Computed values

| Formula | Symmetry | Method | Net magnetic moment [μB per atom] |
|---|---|---|---|
| U2Co2Au5Ge4 | I4/mmm | r2SCAN meta-GGA | 0.00 |